Computed values

formula  space group  system  functional  remark  result  observed
HfZr₂InN  P4/mmm  -  r2SCAN meta-GGA  elastically unstable  density 8.95 g/cm³  -
BaRuSnP  P4/nmm  -  r2SCAN+rVV10  -  density 6.40 g/cm³  -
amorphous Ge₀.₀₈As₀.₂₈Te₀.₄Se₀.₂₄  -  -  r2SCAN+rVV10  a learned potential made the glass  density 5.01 g/cm³  -
CeNiIn₄  Cmcm  -  r2SCAN meta-GGA  -  density 8.05 g/cm³  -
amorphous Al₀.₅₈Zr₀.₄₂O₁.₇₁  -  -  r2SCAN+rVV10  a learned potential made the glass  density 4.352 g/cm³; Young's modulus 148.091 GPa; mean coordination of the cations 5.485; mean bond length 1.977 Å; formation energy -3.412 eV/atom  -
HfVO₄  C2/m  -  r2SCAN meta-GGA  -  density 6.27 g/cm³; energy above competing phases 59 meV/atom; cohesive energy 6.89 eV/atom  -
AgSb3  P4/mmm  -  DFT (PBEsol)  -  density 8.146 g/cm³; mean distance to the nearest neighbour 3.084 Å; lattice constant a 3.168 Å; lattice constant c 9.612 Å; mean distance from the Sb site to its 12 nearest neighbours 3.303 Å  -
Cd₄Se₃S  P6₃mc  -  r2SCAN meta-GGA  -  density 5.33 g/cm³; energy above competing phases 3 meV/atom; cohesive energy 2.63 eV/atom  -
MnP-type cobalt monophosphide  -  -  r2SCAN meta-GGA  -  density 6.60 g/cm³; energy above competing phases -18 meV/atom; cohesive energy 4.56 eV/atom; states at Fermi level 0.31 per eV per atom  density = 6.402 g/cm³ (x-ray)
amorphous Si63B25Zn12 oxide  -  -  r2SCAN+rVV10  a learned potential made the glass; the cells have voids  density 2.40 g/cm³  -
Hf₃Ni₄Si₄  Immm  -  r2SCAN meta-GGA  -  density 9.63 g/cm³; energy above competing phases -24 meV/atom; cohesive energy 6.00 eV/atom; states at Fermi level 0.22 per eV per atom  -
holmium oxytelluride (Ho₂O₂Te)  I4/mmm  -  HSE06+D3  -  density 9.06 g/cm³; energy above competing phases -155 meV/atom  -
In₆WO₁₂  R-3  spin-unpolarized  r2SCAN meta-GGA  -  density 7.55 g/cm³; cohesive energy 4.91 eV/atom  -
GdIn₁₂Al₃F₂₄  Fmmm  -  HSEsol  -  density 4.54 g/cm³; energy above competing phases 162 meV/atom  -
Ta₆Ni₃Pt  Amm2  -  r2SCAN meta-GGA  -  density 15.53 g/cm³; mean distance to the nearest neighbour 2.664 Å; lattice constant a 4.528 Å; lattice constant b 4.527 Å; lattice constant c 15.20 Å; mean distance from Ni to its 9 nearest neighbours 2.659 Å  -
NaMoF6  C2/m  -  r2SCAN+U  -  density 2.91 g/cm³  -
Y₃MgAl₂  P-3m1  -  r2SCAN+rVV10  -  density 3.94 g/cm³; energy above competing phases 8 meV/atom; cohesive energy 4.09 eV/atom; states at Fermi level 0.49 per eV per atom  -
amorphous Al₀.₁₃Te₀.₈₇O₁.₉₄  -  -  r2SCAN+rVV10  a learned potential made the glass  density 5.383 g/cm³; Young's modulus 50.609 GPa; mean coordination of the cations 4.074; mean bond length 1.935 Å; formation energy -1.318 eV/atom  -
Y₂ZrO₂  I4/mmm  -  DFT (PBEsol)  -  density 4.725 g/cm³; mean distance to the nearest neighbour 2.499 Å; lattice constant a 3.741 Å; lattice constant c 15.12 Å; mean distance from the Y site to its 4 nearest neighbours 2.188 Å  -
amorphous Si₀.₇Y₀.₃O₁.₈₅  -  -  r2SCAN+rVV10  a learned potential made the glass  density 3.259 g/cm³; Young's modulus 79.232 GPa; mean coordination of the cations 4.729; mean bond length 1.904 Å; formation energy -3.225 eV/atom  -
CuIn₅S₄Se₄  P-42m  -  r2SCAN meta-GGA  -  density 4.816 g/cm³; mean distance to the nearest neighbour 2.484 Å; lattice constant a 5.734 Å; lattice constant c 11.34 Å; mean distance from the Cu site to its 4 nearest neighbours 2.428 Å  -
RbCu₂TaTe₄  Ama2  -  r2SCAN+rVV10  -  density 6.08 g/cm³; energy above competing phases -5 meV/atom; cohesive energy 3.96 eV/atom  -
La₂MnSb₄  P-4m2  -  r2SCAN meta-GGA  -  density 6.57 g/cm³; energy above competing phases 35 meV/atom; cohesive energy 3.96 eV/atom; states at Fermi level 0.34 per eV per atom  -
SrS3  P-421m  -  r2SCAN meta-GGA  -  density 3.38 g/cm³; energy above competing phases 40 meV/atom; cohesive energy 3.86 eV/atom  -